DFT results

Formula & Symmetry & Functional & Heat capacity at constant pressure at 300 K (r2SCAN+U) [J/(mol K)] \\
\hline
Cu$_{7}$Mn$_{11}$O$_{24}$ & P1 & r2SCAN+U, quasi-harmonic to first order, at constant pressure, with the electrons' part, if any & 827 \\
CuMnO$_{2}$ & C2/m & r2SCAN+U, quasi-harmonic to first order, at constant pressure, with the electrons' part, if any & 78.4 \\
spinel Ni$_{2}$GeO$_{4}$ & - & r2SCAN+U, quasi-harmonic to first order, at constant pressure, with the electrons' part, if any & 130.9 \\
HfVO$_{4}$ & C2/m & r2SCAN+U, quasi-harmonic to first order, at constant pressure, with the electrons' part, if any & 112.2 \\
Li3VO4 & P-43m & r2SCAN+U, quasi-harmonic to first order, at constant pressure, with the electrons' part, if any & 143.2 \\
CaTi2O4 & Cmcm & r2SCAN+U, quasi-harmonic to first order, at constant pressure, with the electrons' part, if any & 137.2 \\
MnZrO$_{3}$ & R3c & r2SCAN+U, quasi-harmonic to first order, at constant pressure, with the electrons' part, if any & 101.0 \\
CrGeO$_{4}$ & I4$_{1}$md & r2SCAN+U, quasi-harmonic to first order, at constant pressure, with the electrons' part, if any & 106.2 \\
trirutile Cr$_{2}$TeO$_{6}$ & - & r2SCAN+U, quasi-harmonic to first order, at constant pressure, with the electrons' part, if any & 157.5 \\